Calculated properties

When Na3ScCl6 in R-3, No. 148 is calculated with PBEsol, the unit cell volume (hexagonal axes) is 735.3 Å³ and the number of formula units Z is 3.
We ran MACE-MPA-0 (machine-learned potential) on Ta2Nb3WC6 in P3m1, No. 156 and found that its conventional cell volume (Z = 1) is 134.3 Å³.
We ran SCAN on Rh2ZnAl in P4/mmm, No. 123 and found that its volume of the unit cell is 52.06 Å³ and its number of formula units Z is 1.
When In3AlP3As in Amm2, No. 38 is calculated with PBEsol, the conventional cell volume is 395.1 Å³ and the number of formula units Z is 2.
When nesquehonite (MgCO3·3H2O) is calculated with r2SCAN+rVV10, the unit-cell volume (Z = 4) is 477.7 Å³.
We ran PBEsol on CuNiO2 in Pmmm, No. 47 and found that its unit-cell volume is 35.67 Å³ and its number of atoms in the cell is 4.
When LuFeC2 in Amm2 is calculated with PBEsol, the unit cell volume is 89.04 Å³, the number of formula units Z is 2 and the volume per atom is 11.13 Å³.
When MnPtS4 in P-1, No. 2 is calculated with r2SCAN+rVV10, the volume of the unit cell is 113.0 Å³, the number of atoms in the cell is 6 and the volume per atom is 18.84 Å³.
When Ni3CuAl2 in P3m1 is calculated with PBEsol, the unit cell volume (6 atoms) is 70.55 Å³.
When Be3ZnTe4 in P-43m is calculated with r2SCAN, the unit-cell volume (8 atoms) is 193.0 Å³.
When Ba4Ge3Bi in Amm2 is calculated with r2SCAN+rVV10, the unit cell volume is 561.8 Å³ and the number of atoms in the cell is 16.
When TaCoRh in C2/m, No. 12 is calculated with SevenNet-0 (machine-learned potential), the unit cell volume (12 atoms) is 168.5 Å³.